{"formula": "BaMg2GaSi", "sg": "I4mm", "xc": "r²SCAN", "ħω_max [meV]": 35}
{"formula": "antifluorite Ir2P", "xc": "r²SCAN", "ħω_max [meV]": 54}
{"formula": "CaCu4Al", "sg": "Cmmm", "xc": "r²SCAN", "ħω_max [meV]": 42}
{"formula": "cuprite (Cu2O)", "case": "mobile electrons", "xc": "PBEsol on HSE06 bands", "ħω_max [meV]": 83}
{"formula": "HfSiSe", "sg": "P4/nmm", "xc": "r²SCAN", "ħω_max [meV]": 51}
{"formula": "SrPd2As2", "sg": "I4/mmm", "xc": "r²SCAN", "ħω_max [meV]": 27}